[SOGGA] Pd2Pt6Si (Immm): volume of the conventional unit cell (18 atoms) = 259.3 Å³
[r2SCAN] Ta2Fe3Co3 (P-4m2): unit cell volume (Z = 1) = 103.8 Å³
[PET-OMAD-S+D3(BJ) (machine-learned potential)] CrWO₆ (Pm, #6): conventional cell volume = 116.1 Å³, number of formula units Z = 1
[r2SCAN] Cu₂O₅Se (C2/m, #12): cell volume V (Z = 4) = 404.2 Å³
[r2SCAN] CeAg2ZnF8 (P-1): unit cell volume = 171.6 Å³, number of formula units Z = 1
[r2SCAN+D3(BJ)] CrTa₂S₆ (C2/m, #12): unit cell volume (Z = 2) = 355.0 Å³
[r2SCAN] Ag₃O (P3̄1m, #162): unit cell volume = 122.0 Å³, number of formula units Z = 2
[r2SCAN] Cu₅Ag₃ (Cmmm, #65): unit cell volume (Z = 2) = 219.1 Å³
[r2SCAN] Ga₃Mg₅Rb₂ (I4/mmm, #139): cell volume = 552.0 Å³, number of formula units Z = 2
[rev-vdW-DF2] TaIr (P4/mmm): unit cell volume = 31.72 Å³, number of atoms in the cell = 2, volume per atom = 15.86 Å³
[PET-OMat-S (machine-learned potential)] VTiC₂ (R3̄m, #166): unit cell volume (hexagonal axes, Z = 3) = 114.7 Å³
[r2SCAN] pyrochlore Ru₂Hg₂O₇: volume of the conventional unit cell (Z = 8) = 1069 Å³